First-principles data

DFT (r2SCAN) run on tetragonal MgSnN2 (magnesium tin nitride) in I-42d, no. 122 finished: lowest zone-center optical phonon frequency (negative if imaginary) = 168.7 cm^-1
optB88-vdW run on HfSe3 in P21/m finished: lowest zone-center optical phonon frequency (negative if imaginary) = 44.48 cm^-1
PET-MAD-S 1.6 (machine-learned potential) run on ScHf4Cu in P4/mmm finished: lowest zone-center optical phonon frequency (negative if imaginary) = 51.85 cm^-1
PET-MAD-S 1.6 (machine-learned potential) run on orthorhombic PbHg2SSe2 in Cmc21, no. 36 finished: lowest zone-center optical phonon frequency (negative if imaginary) = 17.33 cm^-1